Computed values

| Crystal | Space group | System | Theory | Remark | me* [m₀] |
|---|---|---|---|---|---|
| C4Cl6 | C2/m, #12 | at 6 gigapascals | vdW-DF3-opt1 | doubtful | 0.97 |
| CaMgBiI | R-3m, #166 | - | r2SCAN+D3(BJ) | - | 0.37 |
| r-BN | R3m | +1.5% shear strain between [1-100] and [11-20] | rVV10 | - | 0.51 |
| calcium disulfide (CaS2) | I4/mcm, #140 | - | r2SCAN | - | 0.62 |
| Gd2NBr3 | P-1, #2 | - | r2SCAN+rVV10 | - | 8.10 |
| Na2TaBiO6 | R3 | - | r2SCAN | - | 0.45 |
| Y3GaAlSb5 | R3m | - | r2SCAN+SOC | - | 0.07 |
| TlAgMg2F6 | Fm-3m, #225 | - | r2SCAN | - | 0.86 |
| HgCd3S3Se | R3m, #160 | - | r2SCAN+D3(BJ) | - | 0.09 |
| TiBrCl2 | Amm2, #38 | - | r2SCAN+U+rVV10 | - | 8.00 |
| NaAg2Bi3ZrS8 | C2/m | - | mBEEF | doubtful | 0.26 |
| ZnCdH4F8 | F222, #22 | - | PBEsol | - | 0.47 |